r2SCAN+rVV10 predicts that GeSb₂Te₄(0001) (R-3m) with a ZnTe(111)B (F-43m) overlayer has a work of interfacial separation of 0.370 J m⁻², a shortest distance across the interface of 2.69 Å and an interfacial dipole shift of 1.33 eV.

r2SCAN+rVV10 predicts that Pd₅B₂(100) (C2/c) with a LaPb₃(110) (Pm-3m) overlayer has a work of interfacial separation of 2.79 J m⁻², a shortest distance across the interface of 2.71 Å and a work function of LaPb₃ minus that of Pd₅B₂ of -1.19 eV.

r2SCAN+rVV10 gives Fd-3m HfMo2(100) on F-43m BeS(100) (remark: this method failed a lab check: work of separation) a work of interfacial separation of 2.45 J m⁻².

r2SCAN+rVV10 predicts that SnSe(010) (Cmcm) with a SrZn₂As₂(10-11) (P-3m1) overlayer has a work of interfacial separation of 0.590 J m⁻², a shortest distance across the interface of 2.74 Å and an interfacial dipole shift of -0.272 eV.

r2SCAN+rVV10 predicts that BaAl₂O₄(0001) (P6₃22) with a CaF₂(111) (Fm-3m) overlayer has a work of interfacial separation of 1.27 J m⁻², a shortest distance across the interface of 1.77 Å and an interfacial dipole shift of -0.0472 eV.

r2SCAN+rVV10 predicts that Au(001) on YAlO3(100) (orthorhombic perovskite structure) (remark: this method failed a lab check: a work of adhesion's change between two substrates) has a work of separation (WoS) of 1.01 J m⁻², an effective work of adhesion min(W_sep, 2γ_metal) of 1.01 J m⁻² and a contact angle θ of 106 degrees.

r2SCAN+rVV10 gives Sb(0001) on TaN-ended Ta2N(10−11) (ε-Fe2N structure) a work of separation (WoS) of 1.39 J m⁻², an effective work of adhesion min(W_sep, 2γ_metal) of 0.60 J m⁻², a contact angle θ of 0 degrees and an interlayer distance at the interface of 1.93 Å.

r2SCAN+rVV10 gives CuGaS₂(101) (I-42d) with a Ba₂MgWO₆(110) (Fm-3m) overlayer a work of interfacial separation of 0.519 J m⁻², a shortest distance across the interface of 1.64 Å and an interfacial dipole shift of -2.02 eV.

r2SCAN+rVV10 predicts that the interface between RuAl(110) and LiYF₄(112) (remark: this method failed a lab check: a work of adhesion's change between two substrates) has a work of separation (WoS) of 0.510 J m⁻², an effective work of adhesion min(W_sep, 2γ_metal) of 0.506 J m⁻² and a contact angle θ of 144 degrees.

r2SCAN+rVV10 gives ThO₂(110) (Fm-3m) with a GaP(110) (F-43m) overlayer a work of interfacial separation of 1.46 J m⁻², a shortest distance across the interface of 1.94 Å and an interfacial dipole shift of 2.94 eV.

r2SCAN+rVV10 predicts that HfTe₃(001) (P2₁/m) with a TaB(010) (Cmcm) overlayer has a work of interfacial separation of 2.78 J m⁻², a shortest distance across the interface of 2.76 Å and a work function of TaB minus that of HfTe₃ of -0.45 eV.

r2SCAN+rVV10 gives P6/mmm CoSn(0001) on R-3 ZnTiO3(0001) (remark: this method failed a lab check: work of separation) a work of interfacial separation of 1.37 J m⁻².

r2SCAN+rVV10 predicts that Si₃Ge(112) (P-4m2) [diamond structure (110)] with a CaF₂(110) (Fm-3m) overlayer has a work of interfacial separation of 0.881 J m⁻², a shortest distance across the interface of 1.78 Å and an interfacial dipole shift of -3.29 eV.

r2SCAN+rVV10 predicts that Ca₃WO₆(010) (P2₁/c) with a Mo(110) (Im-3m) overlayer (remark: this method failed a lab check: work of separation) has a work of interfacial separation of 2.08 J m⁻².

r2SCAN+rVV10 predicts that Fm-3m CdF2(110) on P21/c Ca3WO6(001) has a work of interfacial separation of 1.52 J m⁻², a shortest distance across the interface of 2.07 Å and an interfacial dipole shift of 0.478 eV.

r2SCAN+rVV10 predicts that TlCl(110) (Pm-3m) with a CaF₂(110) (Fm-3m) overlayer has a work of interfacial separation of 0.801 J m⁻², a shortest distance across the interface of 2.75 Å and an interfacial dipole shift of -0.907 eV.

r2SCAN+rVV10 gives Fd-3m NdMg2(111) on R-3m CaCN2(11-20) (remark: this method failed a lab check: work of separation) a work of interfacial separation of 0.858 J m⁻².

r2SCAN+rVV10 gives Cu(111) (Fm-3m) with a Bi₄Se₃(0001) (R-3m) overlayer a work of interfacial separation of 1.23 J m⁻², a shortest distance across the interface of 2.82 Å and a work function of Bi₄Se₃ minus that of Cu of -0.353 eV.

r2SCAN+rVV10 gives CuGaS₂(110) (I-42d) with a NaErS₂(10-14) (R-3m) overlayer a work of interfacial separation of 0.673 J m⁻², a shortest distance across the interface of 2.36 Å and an interfacial dipole shift of -1.63 eV.

r2SCAN+rVV10 gives HgCdTe₂(001) (P-4m2) [zincblende (100)] with a HfO₂(11-1) (P2₁/c) overlayer a work of interfacial separation of 0.363 J m⁻², a shortest distance across the interface of 2.56 Å and an interfacial dipole shift of 0.0169 eV.

r2SCAN+rVV10 predicts that Ta₃N₅(001) (Cmcm) with a KHoS₂(0001) (R-3m) overlayer has a work of interfacial separation of 0.70 J m⁻², a shortest distance across the interface of 2.64 Å and an interfacial dipole shift of -2.95 eV.

r2SCAN+rVV10 predicts that Cu(111) on GeO2(110) (rutile structure) (remark: this method failed a lab check: a work of adhesion's change between two substrates) has a work of separation (WoS) of 1.30 J m⁻², an effective work of adhesion min(W_sep, 2γ_metal) of 1.30 J m⁻² and a contact angle θ of 107 degrees.

r2SCAN+rVV10 predicts that Fm-3m TiC(100) on Fm-3m KCl(100) (remark: this method failed a lab check: work of separation) has a work of interfacial separation of 0.371 J m⁻².

r2SCAN+rVV10 predicts that Li₂Te(111) (Fm-3m) with a Ti₃AlN(100) (Pm-3m) overlayer, fit 2 (remark: this method failed a lab check: work of separation) has a work of interfacial separation of 0.820 J m⁻².